Calculated properties

rhombohedral Sr2AlSbO6 (space group R-3, No. 148) | r2SCAN | unit-cell volume (hexagonal axes, 30 atoms) 351.9 Å³
tetragonal NbFe2Pt9 (space group P4/mmm, No. 123) | r2SCAN | unit-cell volume (Z = 1) 180.1 Å³
YCr4Al8 (space group I4/mmm) | PBE | cell volume V 403.0 Å³ | number of formula units Z 2
hexagonal YAgSn (space group P-62m, No. 189) | r2SCAN | unit cell volume 212.3 Å³ | number of formula units Z 3
rhombohedral Co3AgAu2Sb6 (space group R-3, No. 148) | r2SCAN+rVV10 | unit cell volume (hexagonal axes, Z = 3) 704.5 Å³
RbVI6 (space group C2/m) | PET-OMat-S (machine-learned potential) | unit cell volume (16 atoms) 711.8 Å³
cubic RuCu2Al (space group F-43m, No. 216) | r2SCAN | unit-cell volume 200.8 Å³ | number of atoms in the cell 16
Nb2AsP (space group P-6m2) | PBEsol | unit cell volume 65.35 Å³ | number of formula units Z 1